{"formula": "AgIn3Ga2S4Se4", "sg": "P-4", "xc": "HSE06", "highest zone-centre vibration of the computed cell [cm⁻¹]": 341.8, "energy of mixing from AgIn5S4Se4 and AgGa5S4Se4 in the P-42m structure [meV/atom]": 2.488}
{"formula": "monoclinic SrCaPbSnO6", "sg": "Pc, No. 7", "xc": "PBEsol", "highest zone-centre vibration of the computed cell [cm⁻¹]": 636.2, "energy of mixing from Sr2PbSnO6 and Ca2PbSnO6 in the P21/c structure [meV/atom]": 5.795}
{"formula": "tetragonal Sc6Pd2GaSn3", "sg": "I4mm, No. 107", "xc": "SevenNet-l3i5 (machine-learned potential)", "highest zone-centre vibration of the computed cell [cm⁻¹]": 227.2, "energy of mixing from Sc3PdGa2 and Sc3PdSn2 in the P4/mmm structure [meV/atom]": -3.424}
{"formula": "chalcopyrite AgInS2", "sg": "I-42d, No. 122", "xc": "LDA", "highest zone-centre vibration of the computed cell [cm⁻¹]": 321.7}
{"formula": "tetragonal LiCuGa2S4", "sg": "I-42m, No. 121", "xc": "r²SCAN", "highest zone-centre vibration of the computed cell [cm⁻¹]": 423.0}
{"formula": "trigonal CsGeSbI6", "sg": "P-31m, No. 162", "xc": "PET-OMAD-S+D3(BJ) (machine-learned potential)", "highest zone-centre vibration of the computed cell [cm⁻¹]": 184.5}
{"formula": "tetragonal SnS2", "sg": "I-42d, No. 122", "xc": "r²SCAN", "highest zone-centre vibration of the computed cell [cm⁻¹]": 364.7}
{"formula": "tetragonal Zn2SO", "sg": "P-4m2, No. 115", "xc": "PBEsol", "highest zone-centre vibration of the computed cell [cm⁻¹]": 424.1}
{"formula": "orthorhombic LiCd2InTe2Se2", "sg": "Fmm2, No. 42", "xc": "HSE06", "highest zone-centre vibration of the computed cell [cm⁻¹]": 306.2, "energy of mixing from LiCd2InTe4 and LiCd2InSe4 in the I-42m structure [meV/atom]": 12.48}
{"formula": "rhombohedral ordered Ga1.5Al0.5O3", "sg": "R-3, No. 148", "xc": "PBE0", "highest zone-centre vibration of the computed cell [cm⁻¹]": 773.2}